Calculated properties

Sr2YSbO6 (space group Fm-3m) by r2SCAN → electron band mass 0.39 m₀
corundum-type Mg4Ta2O9, Ta antisite on the Mg site (TaMg), Wyckoff position 4d (1/3, 2/3, 0.31) by DD-RSH-CAM → (+2/+3) CTL above the VBM 5.16 eV, (+2/+3) CTL below the CBM 2.71 eV, (+1/+2) CTL above the VBM 5.42 eV, (+1/+2) CTL below the CBM 2.45 eV, (0/+1) CTL above the VBM 6.09 eV, (0/+1) CTL below the CBM 1.78 eV
magnesium chromium nitride Mg3CrN4 (space group Pmn2_1) by r2SCAN → max. phonon frequency 905 cm^-1, maximum longitudinal phonon frequency at the Gamma point 905 cm^-1, arithmetic mean of the phonon frequencies 442 cm^-1, Debye temperature from the mean phonon frequency 847 K, largest phonon DOS gap 95 cm^-1, ZPVE 82.1 meV atom⁻¹
Sc-Pd-Pt compound Sc8Pd2Pt (space group C2/m) by r2SCAN → ⟨q_Bader⟩(Sc) 1.28 e, ⟨q_Bader⟩(Pd) -3.28 e, ⟨q_Bader⟩(Pt) -3.67 e
UO2Cl (space group Cmcm) by r2SCAN+rVV10 → effective mass of electrons along the crystallographic a axis 8.8 m₀, electron effective mass along the c axis 17 m₀
m-ZrO2, H–F complex (H_i–F_i) by HSE06 (remark: F_i–H_i can rearrange into a lower defect) → net magnetic moment of the defect with charge +1 1 Bohr magnetons, net magnetic moment of the defect with charge 0 0 Bohr magnetons, net magnetic moment of the defect with charge -2 0 Bohr magnetons
SrGa4(112) with a LaPd3(110) overlayer by r2SCAN+rVV10 → work of separation per unit area 2.61 J/m², shortest distance across the interface 2.39 angstrom, CPD 0.30 eV
CuCoHfS4 (space group Imma) by r2SCAN → stiffness matrix element C44 49.2 GPa, stiffness matrix element C55 40.0 GPa, stiffness matrix element C66 35.4 GPa
Rb2Li2SiO4 (space group P-1), Si-site Al (AlSi) by r2SCAN with HSE06 band edges → 0–0 transition energy for electron capture starting from charge state 0 4.21 eV
SnGe3O4 (space group Pm) by LDA (remark: doubtful: it includes the strain energy of another functional's geometry) → heat of formation -1.38 eV per atom
Cu2CdGeTe2Se2 (space group C2), Li on Cd's site by HSE06 → (-1/0) CTL above the VBM 0.04 eV, (-1/0) CTL below the CBM 0.75 eV
C14H14CuIN2O2 (space group Pc) by r2SCAN+rVV10 → heat of formation -0.14 eV per atom
beta-RbCuC2 by r2SCAN shifted to the HSE06 gap → theoretical energy difference ΔE (absorption onset minus band gap) 0.13 eV, threshold energy for direct absorption of 10 per micrometer 3.21 eV, α_dir(589 nm) 0.00 per μm, photovoltaic efficiency limit of a 0.5 μm film from direct optical transitions 3.2 %
cadmium platinum plutonium oxide Cd2PtPuO6 (space group C2/m) by HSE06 → theoretical direct gap E_g^dir 1.64 eV
AgCuCdSnS4 (space group I-4) by PET-MAD-S 1.6+D3(BJ) (machine-learned potential) → lowest q = 0 optical phonon frequency ν_opt (minus sign if imaginary) 40.36 cm^-1, orientation-averaged phonon thermal conductivity at room temperature 1.215 W/m-K, basal-plane (⊥ c) lattice thermal conductivity at room temperature 1.330 W/m-K, c-axis lattice thermal conductivity at room temperature 0.984 W/m-K, direction-averaged lattice contribution to the thermal conductivity at room temperature with every element isotopically pure 1.220 W/m-K
CaCr2O5 (space group P21/m), on the lattice of SrCr2O5 by PBEsol → electronic density of states near the Fermi level (within about 0.4 eV) 0.419 states/eV per atom, highest spin magnetic moment among all atomic sites 1.509 Bohr magnetons
MgAl2SnO6 (space group R3) by r2SCAN with spin–orbit coupling → VB spin splitting 7 meV, energy separation of the spin-split conduction bands 0.00 meV
gallium zirconium selenide GaZrSe (space group P4/nmm) by r2SCAN → B_0 107 GPa
rock salt PuSe, Pu-site Hf (HfPu), substitution level 1/16 by HSE06 → net spin magnetization integrated over the cell 82.24 Bohr magnetons, highest spin magnetic moment among all atomic sites 5.003 Bohr magnetons
MnAlSi (space group I4mm) by r2SCAN with spin–orbit coupling (remark: The undoped crystal's own electrons and holes change the coefficient by 10 μV/K or more up to 10¹⁸ per cm³ at 600 K and up to 10¹⁹ at 900 K, and the second set's often at heavier doping and lower temperature too. Those values, of which some even have their sign reversed, hang on the gap, and on giving electrons and holes the same relaxation time. HSE06 gives these bands a gap of 2.00 eV) → undoped thermopower S at 600 K with relaxation time inversely proportional to the DOS 272 uV/K, undoped thermopower S at 900 K with relaxation time inversely proportional to the DOS 140 uV/K
strontium nickel germanide SrNi2Ge2 (space group I4/mmm), (103)-oriented surface, Ni-terminated, with Ge beneath by r2SCAN → tensile surface stress τ averaged over in-plane directions -0.7 N/m
Y2AuS (space group Cmcm) by r2SCAN → imaginary part of the interband dielectric function at 3 eV 3.5, imaginary part of the interband dielectric function at 5 eV 6.0
Ni-Ru-Zn compound Ni2RuZn (space group P4/mmm) by r2SCAN → stiffness matrix element C11 353 GPa, stiffness matrix element C12 96.2 GPa, stiffness matrix element C13 176 GPa, stiffness matrix element C33 256 GPa, stiffness matrix element C44 137 GPa, stiffness matrix element C66 83.1 GPa
scandium nickel arsenide ScNiAs (space group F-43m), (001) in-plane biaxial strain of -1% by r2SCAN → strain-induced change in total energy 2.685 meV atom⁻¹, mean in-plane normal stress in the tension-positive convention -2.510 GPa